DFT results

Crystal  Symmetry  Theory  Result
Ta6NbAl  Pm-3  DFT-r2SCAN  occupation n_5d per Ta atom 4.0; centre of gravity of the occupied Ta 5d states with respect to the Fermi energy -1.85 eV; occupation n_4d per Nb atom 4.3; centre of gravity of the occupied Nb 4d states with respect to the Fermi energy -1.93 eV; occupation n_3p per Al atom 2.5; centre of gravity of the occupied Al 3p states with respect to the Fermi energy -2.81 eV
C8H24AsGaSi2  P-1  r²SCAN+rVV10  occupation n_4s per As atom 1.4; normalized first moment of the occupied As 4s projected density of states about the VBM -9.73 eV; occupation n_4p per As atom 3.8; normalized first moment of the occupied As 4p projected density of states about the VBM -1.58 eV; occupation n_1s per H atom 0.6; normalized first moment of the occupied H 1s projected density of states about the VBM -4.73 eV
Au2CuV  P4/mmm  DFT-r2SCAN  occupation n_3d per V atom 3.9; centre of gravity of the occupied V 3d states with respect to the Fermi energy -1.44 eV; occupation n_3d per Cu atom 9.8; centre of gravity of the occupied Cu 3d states with respect to the Fermi energy -2.50 eV; occupation n_5d per Au atom 9.7; centre of gravity of the occupied Au 5d states with respect to the Fermi energy -5.06 eV
SrSbO2F  P21/m  DFT-r2SCAN  occupation n_5s per Sb atom 1.5; normalized first moment of the occupied Sb 5s projected density of states about the VBM -6.43 eV; occupation n_5p per Sb atom 1.6; normalized first moment of the occupied Sb 5p projected density of states about the VBM -3.42 eV; occupation n_2p per O atom 5.1; normalized first moment of the occupied O 2p projected density of states about the VBM -2.96 eV
Y7Ni2Se2  Imm2  DFT-r2SCAN  occupation n_4d per Y atom 2.1; centre of gravity of the occupied Y 4d states with respect to the Fermi energy -1.72 eV; occupation n_3d per Ni atom 8.8; centre of gravity of the occupied Ni 3d states with respect to the Fermi energy -2.02 eV; occupation n_4p per Se atom 4.7; centre of gravity of the occupied Se 4p states with respect to the Fermi energy -4.62 eV
V3Cr3Ga2  Pmm2  DFT-r2SCAN  occupation n_4p per Ga atom 2.7; centre of gravity of the occupied Ga 4p states with respect to the Fermi energy -3.08 eV
Ag5Pd2Ba4  P2/m  DFT-r2SCAN  occupation n_5p per Ba atom 6.0; centre of gravity of the occupied Ba 5p states with respect to the Fermi energy -13.94 eV; occupation n_4d per Pd atom 9.7; centre of gravity of the occupied Pd 4d states with respect to the Fermi energy -2.44 eV; occupation n_4d per Ag atom 9.9; centre of gravity of the occupied Ag 4d states with respect to the Fermi energy -4.74 eV
Sn4Rh4Y3  Immm  DFT-r2SCAN  occupation n_4d per Y atom 2.0; centre of gravity of the occupied Y 4d states with respect to the Fermi energy -2.35 eV; occupation n_4d per Rh atom 8.5; centre of gravity of the occupied Rh 4d states with respect to the Fermi energy -2.25 eV; occupation n_5s per Sn atom 1.3; centre of gravity of the occupied Sn 5s states with respect to the Fermi energy -8.04 eV
Al2Cu2PdIrTi2  P-4m2  DFT-r2SCAN  occupation n_3d per Ti atom 2.9; centre of gravity of the occupied Ti 3d states with respect to the Fermi energy -2.31 eV; occupation n_5d per Ir atom 8.1; centre of gravity of the occupied Ir 5d states with respect to the Fermi energy -3.50 eV; occupation n_4d per Pd atom 9.2; centre of gravity of the occupied Pd 4d states with respect to the Fermi energy -4.14 eV
La3B4  Immm  DFT-r2SCAN  occupation n_5d per La atom 2.1; centre of gravity of the occupied La 5d states with respect to the Fermi energy -1.89 eV; occupation n_4f per La atom 0.1; centre of gravity of the occupied La 4f states with respect to the Fermi energy -1.68 eV; occupation n_2p per B atom 2.4; centre of gravity of the occupied B 2p states with respect to the Fermi energy -3.54 eV
AgCu2SrSb2  P-3m1  DFT-r2SCAN  occupation n_3d per Cu atom 9.8; centre of gravity of the occupied Cu 3d states with respect to the Fermi energy -2.95 eV; occupation n_4d per Ag atom 9.9; centre of gravity of the occupied Ag 4d states with respect to the Fermi energy -4.89 eV; occupation n_5s per Sb atom 1.7; centre of gravity of the occupied Sb 5s states with respect to the Fermi energy -9.52 eV
Al5PdNiCa  Imm2  DFT-r2SCAN  occupation n_3d per Ni atom 9.0; centre of gravity of the occupied Ni 3d states with respect to the Fermi energy -2.24 eV; occupation n_4d per Pd atom 9.4; centre of gravity of the occupied Pd 4d states with respect to the Fermi energy -4.31 eV; occupation n_3p per Al atom 2.3; centre of gravity of the occupied Al 3p states with respect to the Fermi energy -3.35 eV
Hf4C2N  C2/m  DFT-r2SCAN  occupation n_5d per Hf atom 2.8; centre of gravity of the occupied Hf 5d states with respect to the Fermi energy -2.97 eV; occupation n_2p per C atom 3.3; centre of gravity of the occupied C 2p states with respect to the Fermi energy -3.33 eV; occupation n_2p per N atom 4.1; centre of gravity of the occupied N 2p states with respect to the Fermi energy -4.61 eV
LiCoRuF6  P-31c  r²SCAN+U  occupation n_3d per Co atom 7.1; normalized first moment of the occupied Co 3d projected density of states about the VBM -3.49 eV; occupation n_4d per Ru atom 6.0; normalized first moment of the occupied Ru 4d projected density of states about the VBM -2.19 eV; occupation n_2p per F atom 5.7; normalized first moment of the occupied F 2p projected density of states about the VBM -5.48 eV
Bi7La2O14  P1  r²SCAN+rVV10  occupation n_5d per La atom 1.1; normalized first moment of the occupied La 5d projected density of states about the VBM -2.87 eV; occupation n_4f per La atom 0.2; normalized first moment of the occupied La 4f projected density of states about the VBM -1.86 eV; occupation n_6s per Bi atom 1.6; normalized first moment of the occupied Bi 6s projected density of states about the VBM -8.37 eV
TlK5F6  C2/m  DFT-r2SCAN  occupation n_2p per F atom 5.8; normalized first moment of the occupied F 2p projected density of states about the VBM -1.87 eV
Mg2Pt3Zn4  C2/m  DFT-r2SCAN  occupation n_5d per Pt atom 9.4; centre of gravity of the occupied Pt 5d states with respect to the Fermi energy -3.42 eV; occupation n_3d per Zn atom 10; centre of gravity of the occupied Zn 3d states with respect to the Fermi energy -7.58 eV
Ni2Sc2Ca  P4/mbm  DFT-r2SCAN  occupation n_3d per Sc atom 1.9; centre of gravity of the occupied Sc 3d states with respect to the Fermi energy -1.76 eV; occupation n_3d per Ni atom 8.9; centre of gravity of the occupied Ni 3d states with respect to the Fermi energy -1.92 eV
MnBa2TlCl8  P-1  r²SCAN+U+rVV10  occupation n_6s per Tl atom 2.0; normalized first moment of the occupied Tl 6s projected density of states about the VBM -3.10 eV; occupation n_6p per Tl atom 0.7; occupation n_5p per Ba atom 6.0; normalized first moment of the occupied Ba 5p projected density of states about the VBM -11.10 eV; occupation n_3d per Mn atom 5.1
Sn3Tl2Se6  C2/m  r²SCAN+rVV10  occupation n_4p per Se atom 4.4; centre of gravity of the occupied Se 4p states with respect to the Fermi energy -3.22 eV
Al4Au3Ca2Ge2  Cmmm  DFT-r2SCAN  occupation n_5d per Au atom 9.6; centre of gravity of the occupied Au 5d states with respect to the Fermi energy -5.92 eV; occupation n_3p per Al atom 2.4; centre of gravity of the occupied Al 3p states with respect to the Fermi energy -3.69 eV; occupation n_4s per Ge atom 1.5; centre of gravity of the occupied Ge 4s states with respect to the Fermi energy -8.93 eV
SrMgCuGe2  I-4m2  DFT-r2SCAN  occupation n_3d per Cu atom 9.8; centre of gravity of the occupied Cu 3d states with respect to the Fermi energy -2.93 eV; occupation n_4s per Ge atom 1.6; centre of gravity of the occupied Ge 4s states with respect to the Fermi energy -8.64 eV; occupation n_4p per Ge atom 3.8; centre of gravity of the occupied Ge 4p states with respect to the Fermi energy -2.52 eV
CaAs2O6  P-31m  DFT-r2SCAN  occupation n_4s per As atom 0.7; normalized first moment of the occupied As 4s projected density of states about the VBM -9.07 eV; occupation n_4p per As atom 1.2; normalized first moment of the occupied As 4p projected density of states about the VBM -4.96 eV; occupation n_2p per O atom 5.0; normalized first moment of the occupied O 2p projected density of states about the VBM -2.18 eV
AlBa3S5  I4/mcm  r²SCAN+rVV10  occupation n_5p per Ba atom 6.0; centre of gravity of the occupied Ba 5p states with respect to the Fermi energy -11.73 eV; occupation n_3p per Al atom 1.8; occupation n_3p per S atom 5.1; centre of gravity of the occupied S 3p states with respect to the Fermi energy -1.38 eV
TiLaAsO  P4/nmm  DFT-r2SCAN  occupation n_5d per La atom 1.4; centre of gravity of the occupied La 5d states with respect to the Fermi energy -4.35 eV; occupation n_4f per La atom 0.2; centre of gravity of the occupied La 4f states with respect to the Fermi energy -3.71 eV; occupation n_3d per Ti atom 2.9; centre of gravity of the occupied Ti 3d states with respect to the Fermi energy -1.63 eV
CdPd2Ce2  P4/mbm  DFT-r2SCAN  occupation n_4d per Cd atom 9.9; centre of gravity of the occupied Cd 4d states with respect to the Fermi energy -8.82 eV
ZrSc2Se  Cmcm  DFT-r2SCAN  occupation n_3d per Sc atom 2.0; centre of gravity of the occupied Sc 3d states with respect to the Fermi energy -1.38 eV; occupation n_4d per Zr atom 3.2; centre of gravity of the occupied Zr 4d states with respect to the Fermi energy -1.38 eV; occupation n_4p per Se atom 4.5; centre of gravity of the occupied Se 4p states with respect to the Fermi energy -5.38 eV
RhCrSrP2  I-4m2  DFT-r2SCAN  occupation n_3d per Cr atom 5.2; centre of gravity of the occupied Cr 3d states with respect to the Fermi energy -2.41 eV; occupation n_4d per Rh atom 8.4; centre of gravity of the occupied Rh 4d states with respect to the Fermi energy -3.46 eV; occupation n_3p per P atom 3.9; centre of gravity of the occupied P 3p states with respect to the Fermi energy -4.08 eV
Ta2GdKO7  P4/mmm  DFT-r2SCAN  occupation n_3p per K atom 6.0; normalized first moment of the occupied K 3p projected density of states about the VBM -12.03 eV; occupation n_5d per Gd atom 1.1; normalized first moment of the occupied Gd 5d projected density of states about the VBM -3.07 eV; occupation n_4f per Gd atom 7.1; normalized first moment of the occupied Gd 4f projected density of states about the VBM -3.83 eV
Al6IrSi2  P-62m  DFT-r2SCAN  occupation n_5d per Ir atom 8.2; centre of gravity of the occupied Ir 5d states with respect to the Fermi energy -3.92 eV; occupation n_3p per Al atom 1.9; centre of gravity of the occupied Al 3p states with respect to the Fermi energy -4.95 eV; occupation n_3p per Si atom 3.1; centre of gravity of the occupied Si 3p states with respect to the Fermi energy -3.81 eV
AuAg4Mg5  P4/mmm  DFT-r2SCAN  occupation n_4d per Ag atom 9.9; centre of gravity of the occupied Ag 4d states with respect to the Fermi energy -5.38 eV; occupation n_5d per Au atom 9.8; centre of gravity of the occupied Au 5d states with respect to the Fermi energy -5.10 eV
ZnMgYLa  P4mm  DFT-r2SCAN  occupation n_5d per La atom 2.7; centre of gravity of the occupied La 5d states with respect to the Fermi energy -1.25 eV; occupation n_4f per La atom 0.1; centre of gravity of the occupied La 4f states with respect to the Fermi energy -0.77 eV; occupation n_4d per Y atom 2.5; centre of gravity of the occupied Y 4d states with respect to the Fermi energy -1.36 eV